Q: What does r2SCAN give for tetragonal Al<sub>3</sub>MoSc<sub>4</sub> [I4/mmm, No. 139]?
A: The energy above hull is 20 meV/atom, the cohesive energy is 4.44 eV/atom, the states at Fermi level is 0.39 per eV per atom, the unenhanced Sommerfeld coefficient is 7.28 mJ/(mol K²) and the density is 3.88 g/cm³.